| formula | symmetry | system | theory | remark | result |
|---|---|---|---|---|---|
| perovskite PrMnO3 | - | - | HSE06 | 4f moments left out | largest magnitude of the magnetisation integrated over one Mn-centred atomic sphere 3.35 Bohr magnetons |
| trigonal CsAu3Te2 | No. 164 | - | r²SCAN+rVV10 | - | mh (∥ ab) 1.3 m0; mh* (∥ c) 0.87 m0 |
| tetragonal YTaIr2Al | No. 119 | - | r2SCAN | - | worst-axis ρ0λ 18.7 ×10⁻¹⁶ Ω m² |
| tetragonal CoRh2Zn | No. 123 | - | r2SCAN | - | Drude plasma energy ħΩ_p 5.19 eV; Fermi-surface rms average of vF 4.70 ×10⁵ m/s; interconnect figure of merit ρλ 11.6 ×10⁻¹⁶ Ω m²; minimum plasma frequency 4.91 eV; maximum Drude plasma frequency 5.32 eV; resistivity × MFP along the best axis 10.4 ×10⁻¹⁶ Ω m² |
| triclinic Ca2Mn(AsO4)2·2H2O | No. 2 | - | HSE06 | - | computed bandgap 4.25 eV |
| Sc3AsS | P21/m | - | r2SCAN | - | lattice constant a 7.307 Å; unit-cell parameter b 3.698 Å; lattice parameter c 7.598 Å; D_calc 3.942 g/cm^3; mean distance to the closest neighbouring atom 2.592 Å; lattice angle β of the conventional cell 96.93 deg |
| trigonal La2SiAt2 | No. 164 | - | r²SCAN + SOC | - | valence-band spin splitting 0.00 meV; valence-band spin-splitting strength αv 0.00 eV Å; SOC-induced conduction-band spin splitting 0.00 meV; k-linear conduction-band spin-splitting coefficient 0.00 eV Å |
| SnO on ZrNI | - | - | r²SCAN+rVV10 with HSE06 band edges | - | CBM of the top layer relative to the bottom layer 2.08 eV |
| triclinic samarium(III) selenite | No. 2 | - | r2SCAN | - | electron mass 10° off the [110] direction 1.7 m0; electron mass 7° off the [10−1] direction 3.1 m0; electron mass 26° off the [1−10] direction 4.5 m0 |
| cubic Fe2IrAl | No. 216 | - | r2SCAN | - | Ir-projected spin moment magnitude from a calculation with spin-orbit coupling 0.39 Bohr magnetons; net spin moment with SOC 5.54 μB per formula unit |
| triclinic AgNi(SO4)F | No. 2 | - | r²SCAN+U | - | ratio of bulk to shear moduli (K/G) 2.38; longitudinal elastic wave velocity (vl) 4.49 km s⁻¹; transverse elastic wave velocity vt 2.33 km s⁻¹; average acoustic velocity 2.61 km s⁻¹; characteristic Debye temperature Θ 342 K; lower limit of lattice thermal conductivity 0.99 W/m·K |
| tetragonal Ra2ZnN2 | No. 139 | - | r2SCAN | - | average electron effective mass 0.55 m0 |
| Sc3BO6 | Cmc21 | - | r2SCAN | - | hull distance 56 meV per atom; atomization energy per atom 7.04 eV atom⁻¹; D_calc 3.98 g/cm^3 |
| LiMgLa2Au4Zn4 | C2/m | - | r2SCAN | - | mean density of states in a window of roughly ±0.4 eV centred on EF 0.530 states/eV per atom; Voigt–Reuss–Hill shear modulus 13.92 GPa; Hill Young's modulus EH 39.48 GPa; ΔE_mix vs. P-3m1 MgLaAu2Zn2 and P-3m1 LiLaAu2Zn2 1.823 meV per atom; ν_VRH 0.418; longitudinal wave velocity of the polycrystalline aggregate 3.261 km s⁻¹ |
| tetragonal Sr2FeO2F2 | No. 139 | -1.2% uniaxial strain along [110] | PET-OMat-S (machine-learned potential) | - | strain-induced change in total energy 1.160 meV per atom; uniaxial stress (+ tensile, − compressive) -2.030 GPa |
| BaP8 | P-1 | at 300 K | r2SCAN | - | 50% thermal conductivity accumulation frequency 40 1/cm; 90% thermal conductivity accumulation frequency 134 1/cm |